Computed values

r2SCAN+rVV10 run on AgPH2Se2 in C2/m finished: calculated direct gap Eg^dir = 1.54 eV
HSE06 run on Li4CuO3 in Cc, #9 finished: calculated direct gap Eg^dir = 3.16 eV
HSE06 run on Sr3YRhO6 in R-3c, #167 finished: calculated direct gap Eg^dir = 4.16 eV, calculated energy gap including spin-orbit interaction = 4.07 eV
HSE06 run on Ni(NO3)2·4H2O in P-1, #2 finished: calculated direct gap Eg^dir = 5.30 eV
HSE06 run on C8H4Cu3IN8 in C2/m finished: calculated direct gap Eg^dir = 3.07 eV, calculated energy gap including spin-orbit interaction = 2.96 eV, calculated SOC-corrected minimum direct gap = 2.96 eV
r2SCAN+rVV10 run on NbOCl2 in C2, #5 finished: calculated direct gap Eg^dir = 1.18 eV
HSE06 run on YbAl2C2 in P-3m1, #164 finished: calculated direct gap Eg^dir = 0.69 eV
HSE06 run on PbLa3O6 in R-3, #148 finished: calculated direct gap Eg^dir = 3.28 eV, calculated energy gap including spin-orbit interaction = 3.12 eV, density ρ = 6.69 g/cm3, E_hull (compound itself excluded from the hull) = 41 meV/atom